DFT results

At the r²SCAN+U+rVV10 level, VBr2 (R-3m) shows a hole mass (in the ab plane) of 4.6 m_e and a hole mass (along c) of 6.1 m_e.
At the r²SCAN+U+rVV10 level, RbMgVI6 (C2) shows a hole mass (at 4° from the normal to the bc plane) of 1.1 m_e, a hole mass (along b) of 5.2 m_e and a hole mass (at 4° from c) of 9.3 m_e.
According to r2SCAN meta-GGA, monoclinic Rb2Fr3IO6 (No. 12) has a hole mass (along [101]) of 2.4 m_e and a hole mass (along [10−1]) of 18 m_e.
At the r²SCAN+rVV10 level, monoclinic NaCs2AsS4 (No. 12) shows a hole mass (along b) of 0.69 m_e, a hole mass (at 13° from [10−1]) of 9.5 m_e and a hole mass (at 8° from [101]) of 19 m_e.
At the r2SCAN meta-GGA level, orthorhombic RbVO6HP (No. 61) shows a hole mass (along b) of 6.7 m_e, a hole mass (along a) of 13 m_e and a hole mass (along c) of 31 m_e.
At the r²SCAN+rVV10 level, monoclinic ErTlP2Se6 (No. 4) shows a hole mass (along a) of 0.58 m_e, a hole mass (along b) of 1.4 m_e and a hole mass (along c) of 1.9 m_e.
According to r²SCAN+rVV10, monoclinic C15H14ClN (No. 9) has a hole mass (along b) of 1.4 m_e, a hole mass (at 16° from a) of 5.2 m_e and a hole mass (at 16° from the normal to the ab plane) of 19 m_e.
At the r2SCAN meta-GGA level, orthorhombic BaTeF6 (No. 43) shows a hole mass (along b) of 6.1 m_e and a hole mass (along c) of 14 m_e.